Calculated properties

| compound | space group | method | result |
|---|---|---|---|
| Zn3Si2O7 | P2_1 | r2SCAN | unit cell volume 604.3 Å³; number of formula units Z 4 |
| Sr3LaCr2O8 | Amm2 | PBE+U | volume of the conventional unit cell 379.1 Å³; number of formula units Z 2 |
| LiTePSe | R3m | r2SCAN | unit-cell volume (hexagonal axes) 319.2 Å³; number of formula units Z 3; volume per atom 26.60 Å³ |
| Hf2ZrNi4As4 | Pm | r2SCAN | cell volume 175.1 Å³; number of atoms in the cell 11 |
| Sr5PtSe4 | R-3m | r2SCAN+rVV10 | conventional cell volume (hexagonal axes) 900.6 Å³; number of formula units Z 3 |
| CoO2 | R-3m | HSE06+D3(BJ) | unit cell volume (hexagonal axes) 89.59 Å³; number of atoms in the cell 9 |
| CuNiMnO4 | P4_122 | r2SCAN+U | unit-cell volume 281.1 Å³; number of atoms in the cell 28; volume per atom 10.04 Å³ |
| HgZn2S3 | Cmc2_1 | PBEsol | volume of the unit cell (Z = 4) 505.3 Å³ |
| CsK2OI | P4/mmm | PBEsol+D4 | cell volume V 160.6 Å³; number of atoms in the cell 5; volume per atom 32.12 Å³ |
| La2Rh5Ga4 | Fmmm | r2SCAN | cell volume (Z = 4) 817.5 Å³ |
| zinc-blende ZnSe | F-43m | Stillinger-Weber (force field) | volume of the unit cell (Z = 4) 182.2 Å³; volume per atom 22.77 Å³ |
| MoCr7 | I4/mmm | HSE06 | volume of the unit cell (16 atoms) 187.3 Å³ |